Calculated properties

Formula & Space group & Theory & Unit cell volume (Z = 1) [Å³] \\
\hline
Ge$_{2}$Sn$_{4}$Se$_{5}$Te & P3m1 & TPSS & 321.8 \\